DFT results

When indium bismuthide (InBi) in No. 129 (+0.8% biaxial strain in the (110) plane) is calculated with mBEEF, the E(ε) − E(0) is 0.501 meV atom⁻¹ and the avg. in-plane stress (+ = tension) is 0.342 GPa.
We ran DFT (PBEsol) on AlBAs2 in P-4m2 (-0.5% biaxial strain in the (001) plane) and found that its E(ε) − E(0) is 0.498 meV atom⁻¹ and its avg. in-plane stress (+ = tension) is -0.875 GPa.
We ran SCAN+rVV10 on germanium carbide (GeC) in No. 166 (-1.5% biaxial strain in the (0001) plane) and found that its E(ε) − E(0) is 8.331 meV atom⁻¹ and its avg. in-plane stress (+ = tension) is -7.621 GPa.
When AuLiCs₂F₆ in No. 139 (+6.75% shear strain between [110] and [001]) is calculated with DFT (PBEsol), the E(ε) − E(0) is 3.731 meV atom⁻¹ and the shear stress is 1.029 GPa.
When W2Mo2S7Se in P3m1 (+1.5% biaxial strain in the (0001) plane, other dimensions held) is calculated with rVV10, the E(ε) − E(0) is 6.736 meV atom⁻¹ and the avg. in-plane stress (+ = tension) is 3.692 GPa.
When Cd₃PbSe₃Te in No. 25 (+1.5% biaxial strain in the (010) plane) is calculated with r2SCAN+rVV10, the E(ε) − E(0) is 2.102 meV atom⁻¹ and the avg. in-plane stress (+ = tension) is 0.709 GPa.
When KGdTe2 in R-3m (+1.5% uniaxial strain along [1-100], other dimensions held) is calculated with SevenNet-0 (machine-learned potential), the E(ε) − E(0) is 1.086 meV atom⁻¹ and the uniaxial stress (tension positive) is 0.632 GPa.
We ran rigid-ion Morse (force field) on zirconium germanate (ZrGeO₄) in No. 65 (+1.6% biaxial strain in the (010) plane, other dimensions held) and found that its E(ε) − E(0) is 12.91 meV atom⁻¹ and its avg. in-plane stress (+ = tension) is 11.20 GPa.
We ran DFT (PBEsol) on VNiO₄ in No. 74 (+2.4% biaxial strain in the (001) plane, other dimensions held) (remark: doubtful) and found that its E(ε) − E(0) is 17.43 meV atom⁻¹ and its avg. in-plane stress (+ = tension) is 12.27 GPa.
When Cd3ZnSeTe3 in R3m (-1.5% biaxial strain in the (10-10) plane) is calculated with DFT (PBEsol), the E(ε) − E(0) is 3.119 meV atom⁻¹ and the avg. in-plane stress (+ = tension) is -1.081 GPa.
When ThCr2Si2-type Ni₂LaAs₂ (-1.5% biaxial strain in the (001) plane) is calculated with PET-MAD-S 1.6 (machine-learned potential), the E(ε) − E(0) is 3.527 meV atom⁻¹ and the avg. in-plane stress (+ = tension) is -2.126 GPa.
We ran PET-OMAD-S (machine-learned potential) on Nb₂Se₃ in No. 11 (+3% shear strain between [001] and [010]) and found that its E(ε) − E(0) is 2.014 meV atom⁻¹ and its shear stress is 1.106 GPa.
When tetragonal hafnia (+1.6% uniaxial strain along [110]) is calculated with PET-OMat-S (machine-learned potential), the E(ε) − E(0) is 3.757 meV atom⁻¹ and the uniaxial stress (tension positive) is 6.673 GPa.
When AgCa₂LiBr₆ in No. 146 (+3% uniaxial strain along [1-100]) is calculated with PET-OMat-S (machine-learned potential), the E(ε) − E(0) is 1.618 meV atom⁻¹ and the uniaxial stress (tension positive) is 0.573 GPa.
When chalcopyrite zinc tin arsenide in No. 122 (-2.4% uniaxial strain along [001], other dimensions held) is calculated with DFT (PBEsol), the E(ε) − E(0) is 4.115 meV atom⁻¹ and the uniaxial stress (tension positive) is -2.239 GPa.
We ran r2SCAN meta-GGA on GaZnAsS in No. 160 (+2.25% biaxial strain in the (0001) plane) and found that its E(ε) − E(0) is 10.32 meV atom⁻¹ and its avg. in-plane stress (+ = tension) is 3.438 GPa.